Simulation summary

Crystal; Space group; Functional; Result
Re2BeAlSi2; P4mm; r2SCAN; "unit cell volume 76.62 Å³; number of formula units Z 1; volume per atom 12.77 Å³"
Hf8RuTe6; Pmmn; r2SCAN; "unit cell volume (30 atoms) 759.3 Å³; volume per atom 25.31 Å³"
Y4ScAu5; P4/mmm; SevenNet-l3i5 (machine-learned potential); "unit cell volume (Z = 1) 228.1 Å³; volume per atom 22.81 Å³"
Cr5N6; P63/mcm; r2SCAN; unit cell volume (22 atoms) 191.8 Å³
HfCr3C2N2; C2/m; PBEsol; "unit cell volume 145.1 Å³; number of atoms in the cell 16"
CdZn5Se3Te3; P3m1; PBEsol; "unit cell volume 312.2 Å³; number of atoms in the cell 12; volume per atom 26.02 Å³"
LaYCF; R3m; SevenNet-l3i5 (machine-learned potential); "unit cell volume (hexagonal axes) 220.2 Å³; number of formula units Z 3"
Ti2Rh5P; Pbam; r2SCAN; unit cell volume (Z = 2) 217.9 Å³
Ir2Co4Pt; Imm2; PBEsol; unit cell volume (14 atoms) 169.6 Å³
Ba2PtAuAl4; Amm2; PET-OMAD-S (machine-learned potential); "unit cell volume 386.5 Å³; number of formula units Z 2; volume per atom 24.15 Å³"
Ta3Mo2; I4/mmm; r2SCAN; unit cell volume (Z = 2) 169.0 Å³
Ac4Cu3AgO4SeS3; Cm; r2SCAN; unit cell volume (Z = 2) 608.2 Å³
ScIr2NiB; P4/mmm; LDA; "unit cell volume 64.28 Å³; number of formula units Z 1"
WMoRh3Al7; P312; PET-OMAD-S (machine-learned potential); "unit cell volume 173.6 Å³; number of formula units Z 1; volume per atom 14.47 Å³"
Rb2Ca2H4ClF; I4/mmm; SG4; unit cell volume (20 atoms) 400.1 Å³
CaCdBe(SO4)F4; I-4m2; HSEsol; "unit cell volume 284.6 Å³; number of formula units Z 2; volume per atom 11.86 Å³"
CSi5; P2/c; PET-OMat-S (machine-learned potential); "unit cell volume 198.4 Å³; number of atoms in the cell 12"
Li8SeS3O16; P1; PBEsol; "unit cell volume 339.7 Å³; number of formula units Z 1"
Sm2CuO4; Cmce; r²SCAN+U; "unit cell volume 368.8 Å³; number of formula units Z 4; volume per atom 13.17 Å³"
Zn4SeS3F4; P1; PBEsol; "unit cell volume (12 atoms) 242.0 Å³; volume per atom 20.16 Å³"
ordered Cd0.25Hg0.75Te; Pmm2; PBE0; "unit cell volume (8 atoms) 281.6 Å³; volume per atom 35.20 Å³"
CrB-type YGe; -; r2SCAN; "unit cell volume 181.8 Å³; number of formula units Z 4"
LaCu5; F-43m; r²SCAN+SOC; unit cell volume (Z = 4) 364.2 Å³
SrPd2Sn; P63/mmc; r2SCAN; unit cell volume (Z = 2) 191.1 Å³